MnRh3Ga2 in P-3m1, spins up-down-up-down
functional: WC
largest spin moment on one atom: 3.582 μB

orthorhombic BaO4Tb2 in Pnma, orthorhombic
functional: r2SCAN meta-GGA
electron density of states mass: 0.71 m_e
effective density of conduction states at 300 K: 1.5e+19 per cm³
distance to the next conduction band: 0.42 eV
hole mass: 3.2 m_e
hole density of states mass: 3.2 m_e
effective density of valence states at 300 K: 1.4e+20 per cm³

hexagonal Al3La2Ru(11-20) surface in P63/mmc, hexagonal
functional: r2SCAN meta-GGA
surface energy: 1.23 J/m2

AgSiAs in R3m
functional: GGA-PBEsol
elastic constant C13: 27.42 GPa
elastic constant C33: 246.7 GPa
elastic constant C44: 6.69 GPa
Poisson's ratio (Hill average): 0.325

monoclinic LuO24Y15 in C2, monoclinic
functional: r2SCAN meta-GGA
energy above hull: 1 meV/atom
cohesive energy: 7.23 eV/atom
density: 5.29 g/cm³

trigonal AgH6IrLi2 in P-3m1, trigonal, +1% equibiaxial strain in (0001)
functional: HSE06+BSE
binding energy of the lowest direct exciton: 0.539 eV
energy of the lowest bright exciton: 3.289 eV
refractive index at 589 nm with excitons: 2.170

tetragonal Ga2GeMgN4 in I-42m, tetragonal, with the lattice vectors of MgAl2GeN4
functional: DFT-LDA
calculated smallest direct gap: 2.620 eV

monoclinic CoO5PaPb in C2/c, monoclinic
functional: HSE06 hybrid DFT
calculated least direct gap: 2.83 eV
calculated band gap with spin-orbit coupling: 2.71 eV

triclinic B2CuO6Sn in P-1, triclinic
functional: r2SCAN meta-GGA
elastic constant (C24): -17.8 GPa
elastic constant (C25): 19.2 GPa
elastic constant (C26): 10.9 GPa
elastic constant (C34): -29.4 GPa
elastic constant (C35): 12.9 GPa
elastic constant (C36): 2.6 GPa

cubic perovskite AgNbO3
functional: r2SCAN meta-GGA
electrons per atom (filled shells, Ag 4d): 9.9
band centre from the valence band top (filled shells, Ag 4d): -1.34 eV
electrons per atom (filled shells, Nb 4d): 2.5
band centre from the valence band top (filled shells, Nb 4d): -4.29 eV
electrons per atom (filled shells, O 2p): 4.9
band centre from the valence band top (filled shells, O 2p): -2.73 eV

V3SiC in Cmcm, (130) surface, ending in Si over V
functional: r2SCAN meta-GGA
work function: 4.61 eV

Pb4SrTe5 in R-3m
functional: GGA-PBEsol
calculated band gap: 0.89 eV

orthorhombic CH3N2ORb in Pbca, orthorhombic
functional: r2SCAN+rVV10
bulk over shear modulus: 2.04
longitudinal sound speed: 3.99 km/s
transverse sound speed: 2.17 km/s
mean sound speed: 2.42 km/s
Debye temperature: 322 K
minimum lattice thermal conductivity: 0.93 W/(m K)

tetragonal LaScSi in I4/mmm, tetragonal
functional: r2SCAN meta-GGA
magnetisation: 0.15 T
spin polarisation at Fermi level: 60 %

Cs2Cu2TiS4 in P42/mcm
functional: HSE06 hybrid DFT
calculated band gap: 2.54 eV

Zn6S2SeTe3 in Cm, neutral Te vacancy (site 3 of 3), 36-atom cell
functional: HSE06 hybrid DFT
calculated widest gap near the Fermi level: 1.923 eV
calculated gap between filled and empty levels: 1.923 eV